First-principles data

Li2PuCl8 (C2/m) by r²SCAN+rVV10 => net magnetization 0.15 T
Ca-La-Co-Ga compound CaLa₂Co₄Ga₂ (No. 12) by r2SCAN => net magnetization 0.35 T, Fermi-level spin polarization 11 %
cesium iron oxide Cs₇Fe₂O₈ (No. 14) by r²SCAN+U => net magnetization 0.20 T
rubidium ytterbium gallium telluride RbYbGaTe₃ (No. 63) by r²SCAN+rVV10 => net magnetization 0.012 T, Fermi-level spin polarization -85 %